DFT results

Compound	Space group	Theory	Remark	Result
1L-SnSe/1L-PbI$_{2}$	-	r2SCAN+rVV10 with HSE06 band edges	this method failed a lab check: barrier for holes	valence-band offset (PbI$_{2}$ minus SnSe) -2.107 eV
Ti3Ta3C2N4	P3m1	DFT-HSE06	-	volume per atom 10 Å^3/atom
Ca$_{23}$CdZr$_{4}$O$_{32}$	Cmmm, orthorhombic	r2SCAN0	-	ρ 3.70 g cm⁻³; E$_{compound}$ − E$_{competing}$ phases 19 meV per atom
ScZr$_{4}$Cu	P4/mmm, tetragonal	MS0	-	D(E) averaged from about 0.2 eV below to about 0.2 eV above E$_{F}$ 1.201 states/eV per atom